According to DFT-PBEsol, BaAg2SnO4 [I222] has a unit-cell volume (16 atoms) of 260.1 Å³.
At the PET-OMat-S (machine-learned potential) level, rock-salt VC [Fm-3m] shows a unit-cell volume of 72.05 Å³, a number of atoms in the cell of 8 and a volume per atom of 9.006 Å³.
At the r2SCAN+rVV10 level, Se2SnY4 [#63] shows a unit-cell volume (28 atoms) of 746.2 Å³.
At the DFT (r2SCAN) level, ScAgMo2O8 [P-3m1] shows a unit-cell volume (12 atoms) of 186.9 Å³.
At the DFT (r2SCAN) level, AlCu3Te4 [#31] shows a unit-cell volume (Z = 2) of 418.1 Å³.
According to MACE-MPA-0 (machine-learned potential), Pt2Si3Y3 [#63] has a unit-cell volume of 631.8 Å³ and a number of atoms in the cell of 32.
At the HSEsol level, Mg2Si [Fm-3m] shows a unit-cell volume (12 atoms) of 251.2 Å³ and a volume per atom of 20.93 Å³.
At the r2SCANh level, Zr2Ag [I4/mmm] shows a unit-cell volume of 128.0 Å³ and a number of formula units Z of 2.
According to r2SCAN+rVV10, Al2AsSe6Y [#1] has a unit-cell volume of 266.0 Å³ and a number of atoms in the cell of 10.
According to rSCAN, fluorite-type LaH2 [Fm-3m] has a unit-cell volume of 181.6 Å³ and a number of atoms in the cell of 12.
At the rev-vdW-DF2 level, S2Se2SnTi [#8] shows a unit-cell volume of 276.5 Å³, a number of atoms in the cell of 12 and a volume per atom of 23.04 Å³.
At the r2SCAN+rVV10 level, GeI2Cl2 [C2/c] shows a unit-cell volume of 724.0 Å³, a number of formula units Z of 4 and a volume per atom of 36.20 Å³.